Simulation summary

We ran PBEsol on Mg2CdHgTeSe3 (P1) and found that its polycrystalline longitudinal sound velocity is 3.524 km/s, its polycrystalline transverse sound velocity is 1.645 km/s and its Debye temperature from elastic constants is 179.8 K. We ran r2SCAN+rVV10 on CoSeI (Pmmn) and found that its density of states at the Fermi energy including spin-orbit interaction is 0.30 per eV per atom. We ran MACE-MPA-0 (machine-learned potential) on GaAcCaO4 (I4mm) (remark: without LO-TO splitting) and found that its ω_max(Γ) is 609 cm⁻¹. We ran r²SCAN on Sc2Ba2O5 (Ima2) and found that its average ħω_LO is 63 meV.